- Nb(S2)(P2S6) (space group Cmce): r²SCAN+rVV10 isochoric heat capacity (50 K) 52 J/(mol K), isochoric heat capacity (100 K) 117 J/(mol K), isochoric heat capacity (200 K) 194 J/(mol K), isochoric heat capacity (298 K) 228 J/(mol K), isochoric heat capacity (600 K) 261 J/(mol K), isochoric heat capacity (1000 K) 270 J/(mol K)
- Sc4C7 (space group P21/c, #14): DFT (r2SCAN) energy above hull 33 meV/atom, cohesive energy 6.75 eV/atom, states at Fermi level 0.03 per eV per atom, unenhanced Sommerfeld coefficient 0.8 mJ/(mol K²), density 3.36 g/cm³
- Pt2MgLa (space group R-3m, #166): DFT (r2SCAN) energy above hull 39 meV/atom, cohesive energy 5.30 eV/atom, states at Fermi level 0.31 per eV per atom, unenhanced Sommerfeld coefficient 2.88 mJ/(mol K²), density 10.65 g/cm³, formation energy with spin-orbit coupling -1.005 eV/atom
- Sn6CoLa (space group P4/mmm, #123), at 0.5 GPa: PBEsol+DMFT electronic heat capacity coefficient γ 18.832 mJ/(mol K²)
- Co4Ag3 (space group R-3m), +0.75% uniaxial strain along [11-20]: PBEsol+DMFT electronic heat capacity coefficient γ 115.29 mJ/(mol K²)
- PtCo2Nb2 (space group P4/mbm, #127): DFT (r2SCAN) energy above hull 21 meV/atom, cohesive energy 5.91 eV/atom, states at Fermi level 0.45 per eV per atom, unenhanced Sommerfeld coefficient 5.35 mJ/(mol K²), density 11.71 g/cm³, formation energy with spin-orbit coupling -0.313 eV/atom
- Ga8Co3Y3 (space group Immm, #71): PBEsol+DMFT at 600 K with a fixed double counting magnetic ions' share of the states at the poorer edge of the gap by DMFT, taken as 0 if there is no gap or a wide band sets it 0.00 %, electronic heat capacity coefficient by DMFT 38.1 mJ/(mol K²)
- Ir4Zr3Mg (space group R-3m, #166): DFT (r2SCAN) energy above hull 66 meV/atom, cohesive energy 6.75 eV/atom, states at Fermi level 0.76 per eV per atom, unenhanced Sommerfeld coefficient 14.32 mJ/(mol K²), density 12.78 g/cm³, formation energy with spin-orbit coupling -0.823 eV/atom
- Pd8LaCaB2 (space group P6/mmm, #191): DFT (r2SCAN) energy above hull 70 meV/atom, cohesive energy 4.85 eV/atom, states at Fermi level 0.32 per eV per atom, unenhanced Sommerfeld coefficient 9.0 mJ/(mol K²), density 8.87 g/cm³
- HgP2 (space group R3m, #160): r²SCAN+rVV10 vibrational entropy (50 K) 32.4 J/(mol K), vibrational entropy (100 K) 57.9 J/(mol K), vibrational entropy (200 K) 93.6 J/(mol K), vibrational entropy (298 K) 118.8 J/(mol K), vibrational entropy (600 K) 167.7 J/(mol K), vibrational entropy (1000 K) 205.2 J/(mol K)
- Ga2Pt8Ni (space group C2/m, #12): DFT (r2SCAN) energy above hull 87 meV/atom, cohesive energy 5.37 eV/atom, states at Fermi level 0.74 per eV per atom, unenhanced Sommerfeld coefficient 19.1 mJ/(mol K²), density 17.96 g/cm³, formation energy with spin-orbit coupling -0.273 eV/atom
- CuPt2Co (space group P4/mmm, #123): PBEsol+DMFT electronic heat capacity coefficient γ 44.44 mJ/(mol K²)
- HfTiSi2 (space group P21/m): DFT (r2SCAN) energy above hull 23 meV/atom, cohesive energy 5.90 eV/atom, states at Fermi level 0.23 per eV per atom, unenhanced Sommerfeld coefficient 2.12 mJ/(mol K²), density 7.38 g/cm³, formation energy with spin-orbit coupling -0.807 eV/atom
- MnFeCoGe (space group F-43m): DFT (r2SCAN) energy above hull 129 meV/atom, cohesive energy 4.20 eV/atom, states at Fermi level 0.48 per eV per atom, unenhanced Sommerfeld coefficient 4.52 mJ/(mol K²), density 8.82 g/cm³
- Pt7Zn12 (space group Pbam): DFT (r2SCAN) energy above hull 1 meV/atom, cohesive energy 3.56 eV/atom, states at Fermi level 0.23 per eV per atom, unenhanced Sommerfeld coefficient 10.5 mJ/(mol K²), density 12.85 g/cm³, formation energy with spin-orbit coupling -0.517 eV/atom
- Ag3Nb4 (space group P6/mmm, #191): PBEsol+DMFT electronic heat capacity coefficient γ 19.012 mJ/(mol K²)